DFT results

crystal & symmetry & system & theory & remark & result \\
\hline
Pt2Pd3Zn2 & C2/m & (100) surface, 4.4 Å film & mBEEF & - & DOS within ~0.2 eV of EF 1.080 states/eV per atom \\
Pt4Ag2InGa & No. 123 & - & r²SCAN & - & volume per atom 16.1 Å³ per atom \\
Ti2AlC MAX phase & P63/mmc & Pt substituting for Al, 1 in 8 & HSE & - & DOS within ~0.4 eV of EF 0.357 states/eV per atom \\
CuAuZnAl & No. 216 & - & r²SCAN & - & plasma frequency 8.37 eV; rms band velocity at the Fermi level 14.6 ×10⁵ m/s; product of resistivity and mean free path 10.3 ×10⁻¹⁶ Ω m² \\
Zn4SnGeO8 & No. 12 & - & TPSSh & - & calculated width of the largest electronic gap close to EF 2.228 eV; calculated highest occupied to lowest unoccupied eigenvalue gap 2.228 eV \\
amorphous Zr17.2Ti11.3Bi5.8O65.7 & - & - & r2SCAN+rVV10 & a learned potential made the glass & electronic dielectric constant εel 5.12; static dielectric constant 29.8 \\
C12H10BiBr3N2 & No. 2 & - & r2SCAN+rVV10 & - & electron effective mass m* 4.70 m_0 \\
γ-GaSe & R3m & - & r2SCAN+rVV10 and r2SCAN & signs depend on the cell's orientation & d15 2.1 pC/N; d22 -2.0 pC/N; d31 0.0 pC/N; d33 0.8 pC/N \\